hexagonal Ca5MgN8O2Zn8 [No. 186]
functional: r2SCAN meta-GGA
magnetic moment per formula unit: 0.00 μB

monoclinic CoIrPt4 [No. 12]
functional: AM05
remark: another spin order may be lower
magnetic moment: 3.15 μB/formula unit

TaReO6 [P1]
functional: r²SCAN+rVV10
net magnetic moment: 0.00 μB per formula unit

trigonal BiNb15Sb10Ta3Te31 [No. 156]
functional: r²SCAN+rVV10
total spin moment: 0.00 μB per formula unit

orthorhombic Fe5Ru [No. 65]
functional: v2-sregTM
remark: another spin order may be lower
net magnetisation per formula unit: 12.97 Bohr magnetons

thortveitite-type manganese pyroarsenate
functional: r2SCAN meta-GGA
remark: not the ground state
net magnetisation per formula unit: 10.00 Bohr magnetons

orthorhombic AsCuLi2O4 [No. 31]
functional: r2SCAN meta-GGA
magnetic moment per formula unit: 0.00 μB

tetragonal BeI4Sr [No. 88]
functional: r2SCAN meta-GGA
total moment μ_tot: 0.00 μB per formula unit

orthorhombic F4MgNa2 [No. 65]
functional: r2SCAN meta-GGA
total spin moment: 0.00 μB per formula unit

CrZn6Ga6 [C2/m]
functional: PBEsol+SOC
remark: another spin order may be lower
total magnetic moment per formula unit: 2.87 μB

hexagonal Fe3Nb2Si [No. 194]
functional: r2SCAN meta-GGA
total magnetic moment per formula unit: 0.00 μB

trigonal DyFe2O6 [No. 162]
functional: HISS
net magnetic moment: 0.00 μB/formula unit

orthorhombic Ge3Ni2Sc2 [No. 63]
functional: r2SCAN meta-GGA
net magnetic moment: 0.00 μB/formula unit

rhombohedral Ge24MoNaSn6Te32 [No. 160]
functional: r²SCAN+rVV10
magnetic moment: 0.00 μB/formula unit

U2Cu4Sb5 [I4/mmm]
functional: r2SCAN meta-GGA
remark: another spin order may be lower
total spin moment: 4.69 μB per formula unit

rhombohedral ClCr2CuSe3 [No. 166]
functional: r²SCAN+rVV10
net moment per formula unit: 6.00 μB